Calculations on SiYOxNy glass (Si:Y = 71:29, O:N = 61:39) with r2SCAN+rVV10 (remark: a learned potential made the glass; this method failed its lab check; its conductivities tend to be low) yield a κAF(300 K) of 0.829 W/(m K) and a coefficient of thermal diffusivity at 300 K of 0.404 mm²/s.
With PET-OMAD-S (machine-learned potential), we obtain for GeSiC (Imm2) (-1.5% uniaxial strain along [100]) a lowest optical phonon frequency at Γ (imaginary shown as negative) of 167.6 1/cm.
With DFT-PBEsol, we obtain for a GeMn4S8(001) slab (F-43m, No. 216) (d_slab = 4.6 Å) a magnetic moment of 0.45 μ_B/atom.
Calculations on a Sb dopant on a Si site in O0.6667Zr0.1667Si0.1667 glass (averaged over sites) with hybrid DFT (HSE06) (remark: this method failed its lab check; a learned potential made the glass) yield a donor level (1+/0) above Ev of 3.25 eV, a donor level (1+/0) below Ec of 2.32 eV, an acceptor level (0/1−) above Ev of 2.18 eV, an acceptor level (0/1−) below Ec of 3.39 eV, a transition level (1+/1−) above Ev of 2.71 eV and a transition level (1+/1−) below Ec of 2.85 eV.